With HSE06 with spin-orbit coupling, we obtain for bismuth(III) selenide (C2/m, #12) an inversion energy by HSE06 (negative if inverted) of 0.68 eV, a band gap by HSE06 with spin-orbit coupling of 0.57 eV and a topological band gap by HSE06 of 0.00 eV.